Simulation summary

## BaAu2SiTe4(010) surface (I222)
r2SCAN+rVV10 results
E_surf: 0.29 J/m^2

## monoclinic iron germanide(31-1) surface
DFT (r2SCAN) results
vacuum work function: 4.38 eV